{"formula": "Mo5Si2N8", "sg": "R3m", "xc": "r2SCAN meta-GGA", "volume of the unit cell (hexagonal axes, 45 atoms) [Å³]": 464.4}
{"formula": "Zr3RhO", "sg": "Cmcm", "xc": "r2SCAN meta-GGA", "volume of the unit cell [Å³]": 335.8, "number of formula units Z": 4}
{"formula": "NaNbWO6", "sg": "P1", "xc": "r2SCAN meta-GGA", "volume of the unit cell [Å³]": 114.8, "number of formula units Z": 1}
{"formula": "HfInN2", "sg": "P4/mmm", "xc": "MACE-MPA-0 (machine-learned potential)", "volume of the unit cell [Å³]": 49.48, "number of formula units Z": 1, "volume per atom [Å³]": 12.37}
{"formula": "YIn2GaN4", "sg": "Cm", "xc": "r2SCAN meta-GGA", "volume of the unit cell [Å³]": 242.0, "number of atoms in the cell": 16}
{"formula": "Mn12Ge5", "sg": "I4/m", "xc": "r2SCAN meta-GGA", "volume of the unit cell [Å³]": 532.4, "number of atoms in the cell": 34}
{"formula": "HfZnBi", "sg": "I4/mmm", "xc": "DFT (PBEsol)", "volume of the unit cell [Å³]": 260.6, "number of formula units Z": 4}
{"formula": "W2RhAl5", "sg": "P4/mmm", "xc": "DFT (PBEsol)", "volume of the unit cell [Å³]": 118.0, "number of formula units Z": 1, "volume per atom [Å³]": 14.74}
{"formula": "V2Ru3Ir3", "sg": "P-6m2", "xc": "DFT (PBEsol)", "volume of the unit cell (Z = 1) [Å³]": 107.3, "volume per atom [Å³]": 13.42}
{"formula": "Ag6In", "sg": "C2/m", "xc": "MACE-MPA-0 (machine-learned potential)", "volume of the unit cell [Å³]": 259.9, "number of formula units Z": 2}
{"formula": "ordered Rb2MgSn0.5Si0.5", "sg": "Amm2", "xc": "DFT (PBEsol)", "volume of the unit cell [Å³]": 629.3, "number of atoms in the cell": 16}
{"formula": "Hf4Mo3", "sg": "C2/m", "xc": "r2SCAN meta-GGA", "volume of the unit cell (Z = 2) [Å³]": 263.1}